Calculated properties

Calculations on Na2Co4Zn2O7 [P42nm] with PBE+U yield a volume of the unit cell of 387.0 Å³ and a number of formula units Z of 2. With DFT (PBEsol), we obtain for Y4Ni8AlGaGe6 [I-42m] a unit-cell volume of 619.4 Å³ and a number of formula units Z of 2. With HSE06+D3, we obtain for Ba2I3Br [P-4m2] a cell volume (6 atoms) of 268.6 Å³ and a volume per atom of 44.77 Å³. With PET-OMat-S (machine-learned potential), we obtain for Al2CO [I-42d] a volume of the unit cell (16 atoms) of 183.0 Å³. With N12, we obtain for TaNi2Si2 [I4/mmm] a unit-cell volume of 126.8 Å³ and a number of atoms in the cell of 10. With DFT (r2SCAN), we obtain for LaMnNi2 [Pmmn] a unit cell volume of 1421 Å³ and a number of formula units Z of 20. With PET-OMAD-S (machine-learned potential), we obtain for Ga3NAs2 [I-4m2] a unit-cell volume (12 atoms) of 219.8 Å³ and a volume per atom of 18.32 Å³. Calculations on Y3SnCN [P-3m1] with DFT (r2SCAN) yield a unit cell volume of 235.9 Å³, a number of formula units Z of 2 and a volume per atom of 19.66 Å³. With MACE-MPA-0 (machine-learned potential), we obtain for Zr2Ga [I4/mcm] a conventional cell volume of 244.1 Å³ and a number of formula units Z of 4. Calculations on Ca2InGaN2 [P4mm] with DFT (r2SCAN) yield a volume of the unit cell of 102.2 Å³ and a number of formula units Z of 1. With r2SCAN+rVV10, we obtain for PdGeS4 [P2/m] a cell volume V (6 atoms) of 118.1 Å³. Calculations on Y2PdAg2 [I4/mmm] with DFT (r2SCAN) yield a unit cell volume of 213.2 Å³ and a number of formula units Z of 2.